crystal & space group & method & result \\
\hline
PbB$_2$ZrO$_6$ & R$\bar{3}$ & LDA & cell volume (hexagonal axes, Z = 3) 358.7 Å³; volume per atom 11.96 Å³ \\
YSc2Au3 & P4/mmm & rev-vdW-DF2 & unit cell volume (6 atoms) 122.2 Å³ \\
WNi4Cu & F-43m & optB86b-vdW & volume of the conventional unit cell 277.4 Å³; number of atoms in the cell 24; volume per atom 11.56 Å³ \\
USn & R$\bar{3}$m & LDA & cell volume V (hexagonal axes, Z = 3) 132.8 Å³; volume per atom 22.13 Å³ \\
filled skutterudite CeFe4P12 & Im-3 & LDA & unit-cell volume (34 atoms) 451.1 Å³ \\
BeCd$_4$SeS$_4$ & P1 & PET-OMAD-S+D3(BJ) (machine-learned potential) & conventional cell volume 220.4 Å³; number of atoms in the cell 10 \\
HfTa2Cu3Zn6 & Cmm2 & r²SCAN & unit cell volume 348.4 Å³; number of atoms in the cell 24; volume per atom 14.52 Å³ \\
ordered Sc$_{0.4}$Ga$_{0.2}$Al$_{0.4}$N & I$\bar{4}$m2 & PET-OMAD-S+D3(BJ) (machine-learned potential) & volume of the unit cell 236.9 Å³; number of atoms in the cell 20; volume per atom 11.85 Å³ \\